Computed values

tetragonal Hf5BN4 (I4/m)
functional: r2SCAN
net magnetic moment: 0.00 μB/formula unit

monoclinic potassium tetrachloroferrate(III) (P21/c)
functional: LDA
remark: other calculations of this phase find no net moment
net magnetic moment: 5.00 μB/formula unit

trigonal LiMnTe2 (P-3m1)
functional: r2SCAN
net magnetic moment: 4.0 μB/formula unit

monoclinic Mo2SiSe2S4 (Pc)
functional: optB86b-vdW
net magnetic moment: 0.00 μB/formula unit

cubic manganese hexafluorotitanate (Fm-3m)
functional: r²SCAN+U
net magnetic moment: 0.00 μB/formula unit

cubic Hf2MoHg (Fm-3m)
functional: r2SCAN
net magnetic moment: 0.00 μB/formula unit

hexagonal hafnium triiodide (P63/mcm)
functional: r²SCAN+D4
net magnetic moment: 0.00 μB/formula unit

SmScAs2 (R-3m)
functional: LDA
remark: another spin order may be lower
net magnetic moment: 5.25 μB/formula unit

orthorhombic neodymium oxytungstate (P212121)
functional: r²SCAN+U
remark: 4f moments left out
net magnetic moment: 0.00 μB/formula unit

orthorhombic magnesium selenate (Cmcm)
functional: r²SCAN+U+rVV10
net magnetic moment: 0.00 μB/formula unit

orthorhombic heptachromium tricarbide (Pnma)
functional: revPBE
net magnetic moment: 0.00 μB/formula unit

LiScSi2O6 pyroxene (C2/c)
functional: r2SCAN
net magnetic moment: 0.00 μB/formula unit